Calculated properties

## tetragonal TiPt₂O₆ [No. 136]
r²SCAN results
largest principal value of the r2SCAN BTE lattice thermal conductivity tensor at 300 K: 32.72 W/m-K

## monoclinic BiGaSe₂ [No. 15]
r²SCAN results
formation energy per atom: -0.38 eV per atom

## Pd2C [Cmcm]
r²SCAN results
remark: the magnetic order is undecided
net magnetic moment μ: 0.17 Bohr magnetons per atom

## tetragonal Al₁₁Ti₅ [No. 99], ε_[110] = +2.4%, uniaxial
EAM (force field) results
strain energy: 4.052 meV per atom
σ_uniaxial (tensile > 0): 3.049 GPa

## monoclinic Sc₃NTe₃ [No. 14]
r²SCAN results
me* (DOS): 1.9 mₑ
effective density of states in the conduction band at 300 K: 6.5e+19 per cm³
gap to the next-higher conduction band: 0.00 eV
effective hole mass: 0.40 mₑ
hole density-of-states effective mass: 0.46 mₑ
effective density of states in the valence band at 300 K: 7.8e+18 per cm³

## TiW2Pt [Ama2]
optB88-vdW results
average DOS within approximately ±0.2 eV of the Fermi level: 0.951 states/eV per atom

## Na3PaNp2N6 [C2/m]
HSE results
calculated minimum direct band gap: 2.39 eV

## monoclinic Zr₂YCa₃As₆ [No. 12]
r²SCAN results
volume per atom: 24.0 Å^3/atom

## hexagonal GaTi₄SbN₂ [No. 187]
r²SCAN results
Ti spin moment magnitude (with SOC): 0.12 μ_B
spin contribution to the total magnetic moment with SOC: 0.71 μB per formula unit

## rhombohedral CrMn₂ZnO₆ [No. 146]
r²SCAN results
average DOS within approximately ±0.2 eV of the Fermi level: 0.209 states/eV per atom
spin polarisation of the electronic states near the Fermi level: 100 %
maximum spin magnetic moment on a single atom: 3.323 μ_B

## hexagonal LaSr₃ [No. 194]
r²SCAN results
N(EF): 1.41 per eV per atom

## orthorhombic Al₃Ga₂As₃Sb₂ [No. 44]
MACE-MPA-0+D3(BJ) (machine-learned potential) results
remark: without LO-TO splitting
highest Γ-point phonon frequency: 343 1/cm

## triclinic AuSCl [No. 2]
r2SCAN+rVV10 results
hole density-of-states effective mass: 2.9 mₑ
effective density of states in the valence band at 300 K: 1.2e+20 per cm³
VB1–VB2 splitting: 0.76 eV

## rhombohedral Ac₂SH₄ [No. 166]
LDA results
lowest optical-branch frequency at the BZ center (negative for an imaginary mode): 66.72 1/cm

## hexagonal Cu₄PtCa [No. 187]
r²SCAN results
C11: 171 GPa
C12: 82.9 GPa
C13: 88.5 GPa
C33: 234 GPa
C44: 49.6 GPa

## tetragonal Ni₂YP₂ [No. 129]
r²SCAN results
remark: metallic, and in good metals electrons carry most of the heat
B/G: 2.17
longitudinal sound velocity vL: 6.29 km/s
transverse acoustic velocity: 3.36 km/s
mean sound velocity vm: 3.75 km/s
Debye temperature: 462 K
κph,min: 1.2 W/m-K

## cubic NiCdCs₂F₆ [No. 225]
r2SCAN+U results
5p orbital population per Cs atom (occupied states): 5.9
mean energy of the filled cesium 5p states measured from the valence band edge: -5.02 eV
4d orbital population per Cd atom (occupied states): 10
mean energy of the filled cadmium 4d states measured from the valence band edge: -5.92 eV
3d orbital population per Ni atom (occupied states): 8.1
mean energy of the filled nickel 3d states measured from the valence band edge: -1.71 eV

## tetragonal Ag₂SrSi₂ [No. 139], (001) biaxial strain, ε = +1%
GGA-PBEsol results
average DOS within approximately ±0.2 eV of the Fermi level: 0.309 states/eV per atom
strain energy: 1.274 meV per atom
average in-plane stress (tensile positive): 1.089 GPa

## rhombohedral InBiAsP [No. 160], (2+2) SL
GGA-PBEsol results
formation energy per atom: 0.08 eV per atom

## orthorhombic Sn₂BiTe₄ [No. 43]
r2SCAN+rVV10 results
maximum ρλ over the transport axes: 78.6 ×10⁻¹⁶ Ω m²

## tetragonal Sn₂PtRuTa₂ [No. 122], at a temperature of 600 K
r²SCAN results
lattice thermal conductivity along the a axis within a single 100 nm grain: 4.0 W/m-K
lattice thermal conductivity along the b axis within a single 100 nm grain: 4.0 W/m-K
phonon thermal conductivity in the c direction inside one 100 nm grain: 3.7 W/m-K

## InGaZnO4 [P2/m], N on O's site next to N on O's site, an ordered alloy
HSE results
remark: N_O–N_O(+3) may not be converged
complex binding energy (Fermi energy at mid-gap, > 0 is attractive): 1.61 eV

## hexagonal AuThSi [No. 187]
r²SCAN results
Au–Si nearest-neighbor distance: 2.47 Å
Th–Au nearest-neighbor distance: 3.25 Å

## hexagonal Cu₆SrSb₄ [No. 174]
r²SCAN results
spectral reflectance R(λ) at 450 nm: 51 %
spectral reflectance R(λ) at 550 nm: 55 %
spectral reflectance R(λ) at 633 nm: 56 %
spectral reflectance R(λ) at 650 nm: 56 %